With r2SCAN+rVV10, we obtain for the hexagonal Zr (0001)/cubic ZnGa<sub>2</sub>O<sub>4</sub> (111) interface a minimum distance across the interface d<sub>min</sub> of 2.16 Å and an interface dipole potential of 2.05 eV.
Calculations on rhombohedral Sc<sub>2</sub>Mg<sub>12</sub>N<sub>3</sub> in R-3m with PBEsol yield a formation energy of -0.6 eV per atom.
With HSE06, we obtain for Co<sub>i</sub> in amorphous hafnium-oxygen (33.3 at.% Hf and 66.7 at.% O) (remark: this method failed its lab check; a learned potential made the glass) a standard deviation of the (+3/+2) trap level above E<sub>V</sub> among sites of 0.22 eV, a standard deviation of the (+2/+1) trap level above E<sub>V</sub> among sites of 0.33 eV and a standard deviation of the (+1/0) trap level above E<sub>V</sub> among sites of 0.28 eV.
With r2SCAN, we obtain for La2Rh3IrSb4 in P-4m2 a ⟨μ<sub>spin</sub>(Ir)⟩ including induced moments of 0.32 Bohr magnetons.